Crystal	Space group	Method	Remark	Result
monoclinic Ge4Sr5	C2/m	r²SCAN	-	electrons per atom (filled shells, Ge 4s) 1.6; band centre from the Fermi level (filled shells, Ge 4s) -8.22 eV; electrons per atom (filled shells, Ge 4p) 3.7; band centre from the Fermi level (filled shells, Ge 4p) -2.06 eV
cubic BiLi2Mg	Fm-3m	r2SCAN+rVV10	-	volume 21 Å³ per atom
monoclinic Mn4NiPd5	C2/m	r²SCAN	-	mean Bader basin volume (Mn) 11.2 Å³; mean Bader basin volume (Ni) 13.0 Å³; mean Bader basin volume (Pd) 17.0 Å³
triclinic Ba8Bi4O17	P1	r²SCAN	without LO-TO splitting	top optical phonon 619 cm⁻¹